{"compound": "Sc4Pt3Zn", "space_group": "P4/mmm", "system": "+1.6% biaxial strain in the (001) plane", "method": "DFT-r2SCAN", "volume [A^3/atom]": 18.2}
{"compound": "Ti(10-10)/cubic GaN(100) junction", "method": "r2SCAN+rVV10", "remark": "this method failed a lab check: work of separation", "ideal work of separation [J m-2]": 6.22}
{"compound": "Si0.125Ge0.875/Si0.59375Ge0.28125Sn0.125 interface, coherently strained to (001)-oriented Si0.03125Ge0.96875", "method": "HSE06 + spin-orbit coupling", "conduction band discontinuity ΔE_c (positive if higher in Si0.59375Ge0.28125Sn0.125) [eV]": -0.265, "valence band discontinuity ΔE_v (positive if higher in Si0.125Ge0.875) [eV]": 0.218, "computed band gap of Si0.125Ge0.875 [eV]": 0.824, "computed band gap of Si0.59375Ge0.28125Sn0.125 [eV]": 0.777}
{"compound": "MgZn2Te3", "space_group": "Cc", "system": "neutral Mg vacancy (V_Mg), under magnesium-rich conditions", "method": "DFT-r2SCAN", "defect formation enthalpy ΔH_f [eV]": 3.91}
{"compound": "PdSb2(100)/TaN(11-20) (P-62m) junction", "method": "r2SCAN+rVV10", "minimum distance across the interface d_min [Å]": 2.10}
{"compound": "L12 Pd3Sn", "system": "p-type transport", "method": "r2SCAN + spin-orbit coupling", "remark": "The undoped crystal's own electrons and holes change the coefficient by 10 μV/K or more up to 10²¹ per cm³ at 300 K, up to 10²¹ at 600 K and up to 10²¹ at 900 K, and the second set's often at heavier doping and lower temperature too. Those values hang on the overlap, and on giving electrons and holes the same relaxation time", "thermoelectric power (TEP) at 600 K with doping of 1e+18 per cubic centimetre [uV/K]": 63, "thermoelectric power (TEP) at 600 K with doping of 1e+19 per cubic centimetre [uV/K]": 63, "thermoelectric power (TEP) at 600 K with doping of 1e+20 per cubic centimetre [uV/K]": 65, "thermoelectric power (TEP) at 600 K with doping of 1e+21 per cubic centimetre [uV/K]": 66}
{"compound": "CaZnTi2O6", "space_group": "C2/c", "method": "DFT-r2SCAN", "elastic stiffness C11 [GPa]": 152, "elastic stiffness C12 [GPa]": 63.3, "elastic stiffness C13 [GPa]": 51.3, "elastic stiffness C22 [GPa]": 119, "elastic stiffness C23 [GPa]": 66.2, "elastic stiffness C33 [GPa]": 165}
{"compound": "Sc3AsSe2", "space_group": "C2/m", "system": "(010) facet, thickness t = 17.2 Å", "method": "DFT-r2SCAN", "mean nearest-neighbor separation [Å]": 2.678, "vertical distance between the film's topmost and bottommost nuclei [Å]": 15.83, "minimum nearest-neighbour distance [Å]": 2.598}
{"compound": "GdCuO2", "space_group": "P63/mmc", "method": "DFT-r2SCAN", "mean Bader charge on gadolinium atoms [e]": 2.15, "mean Bader charge on copper atoms [e]": 0.54, "mean Bader charge on oxygen atoms [e]": -1.34}
{"compound": "BaMgAlSn2", "space_group": "I-4m2", "method": "DFT-r2SCAN", "number of 5p electrons per tin atom in filled states": 3.5, "band center ε_5p − E_F of occupied Sn states [eV]": -2.47}
{"compound": "Cu2HgSnTe4", "space_group": "I-42m", "system": "temperature: 300 K", "method": "r2SCAN+rVV10", "wavenumber below which vibrational modes carry 50% of the heat current [cm^-1]": 23, "wavenumber below which vibrational modes carry 90% of the heat current [cm^-1]": 73}
{"compound": "CeFe2P2", "space_group": "I4/mmm", "system": "Li replacing Ce (Li_Ce), substituted fraction x = 1/5", "method": "DFT-r2SCAN", "DOS near E_F (about ±0.4 eV) [states/eV per atom]": 1.026}
{"compound": "ReGaSi", "space_group": "P4/nmm", "method": "DFT-r2SCAN", "average on-site force constant of Re [N/m]": 321, "average on-site force constant of Ga [N/m]": 153, "average on-site force constant of Si [N/m]": 218}
{"compound": "ZrTe2", "space_group": "R-3m", "method": "rVV10", "lowest zone-center optical phonon frequency (negative if imaginary) [cm^-1]": 94.10}
{"compound": "Pb2B2O5", "space_group": "P1", "system": "C replacing O (C_O), 1a position with (x, y, z) = (0.9, 0.43, 0.41)", "method": "DFT-HSE06", "remark": "further charges may be stable", "(3+/4+) level relative to the valence band maximum [eV]": 1.68, "(3+/4+) level's depth below the conduction band minimum [eV]": 2.09, "(+/3+) level relative to the valence band maximum [eV]": 2.12, "(+/3+) level's depth below the conduction band minimum [eV]": 1.64, "(0/+) level relative to the valence band maximum [eV]": 2.21, "donor ionization energy (0/+) [eV]": 1.56}
{"compound": "CaAg3Pd4O12", "space_group": "Im-3", "method": "DFT-r2SCAN", "volume [A^3/atom]": 11.2}
{"compound": "SrNiSn2", "space_group": "Pnma", "method": "DFT-r2SCAN", "DOS at the Fermi level (SOC included) [per eV per atom]": 0.41}
{"compound": "Tl2TiO3", "space_group": "Pnma", "method": "DFT-HSE06", "computed bandgap [eV]": 2.56}
{"compound": "CaLaRh2", "space_group": "P4/mmm", "system": "neutral Rh vacancy, 32-atom cell", "method": "DFT-HSE06", "DOS near E_F (about ±0.4 eV) [states/eV per atom]": 0.340}
{"compound": "C12H12Dy2N2O16", "space_group": "P-1", "system": "(100) facet, outermost layer H (out of CH), subsurface H (out of HN), H, half a layer of O, N (out of HN), C, C, CHO (out of CH2O) and 2 O, from the bulk band edges", "method": "DFT-HSE06", "remark": "4f levels left out", "conduction band minimum below the vacuum level [eV]": 1.74}
{"compound": "NaScSiS4", "space_group": "P21/m", "method": "DFT-r2SCAN", "DOS effective mass m_d* of the conduction band [m_e]": 3.1, "effective DOS N_c (T = 300 K) [per cm³]": 1.4e+20, "energy of the next conduction band above the lowest one [eV]": 0.21, "hole mass [m_e]": 1.2, "m_h* (DOS) [m_e]": 3.4, "N_V (300 K) [per cm³]": 1.6e+20}
{"compound": "Rh2Al9", "space_group": "P21/c", "system": "temperature: 300 K", "method": "DFT-r2SCAN", "median heat-carrier MFP [nm]": 24, "median heat-carrier speed [km s⁻¹]": 3.8, "median lifetime of heat-carrying phonons [ps]": 5.8}
{"compound": "ScIr3Al2", "space_group": "P4/mmm", "method": "DFT-r2SCAN", "DOS at the Fermi level (SOC included) [per eV per atom]": 0.29, "atomization energy per atom with SOC [eV/atom]": 6.08}
{"compound": "CeAmPo6", "space_group": "Amm2", "method": "r2SCAN+rVV10", "nearest-neighbour spacing d(Po–Po) [Å]": 3.21, "nearest-neighbour bond length d(Am–Po) [Å]": 3.33, "nearest-neighbour bond length d(Ce–Po) [Å]": 3.34}